Within PET-OMat-S (machine-learned potential), TaNbSi2 [Fm-3m] is found to have a cell volume V of 252.0 Å³ and a number of formula units Z of 4.
CsCd$_{2}$ intermetallic [P4/nmm] was studied in r2SCAN meta-GGA, where its cell volume V (6 atoms) equals 240.3 Å³.
Within r2SCAN-L, ordered ZrNiGe$_{0.5}$Si$_{0.5}$ [P4mm] is found to have a cell volume V of 93.09 Å³ and a number of atoms in the cell of 6.
CdSiTe$_{3}$ [C2/m] was studied in r2SCAN+rVV10, where its cell volume V (Z = 4) equals 685.2 Å³.
FeRhAl2 [I4/mmm] was studied in r2SCAN meta-GGA, where its cell volume V (Z = 2) equals 103.7 Å³.
Within r2SCAN meta-GGA, strontium magnesium iron hydride (SrMg$_{2}$FeH$_{8}$) [P$\bar{3}$m1] is found to have a cell volume V (12 atoms) of 113.0 Å³.
Co$_{2}$NiAl$_{3}$ intermetallic [Cmmm] was studied in PET-OMat-S (machine-learned potential), where its cell volume V (Z = 2) equals 141.2 Å³ and its volume per atom equals 11.77 Å³.
Within SevenNet-l3i5 (machine-learned potential), AgIn$_{4}$ intermetallic [I4/mmm] is found to have a cell volume V of 252.7 Å³ and a number of atoms in the cell of 10.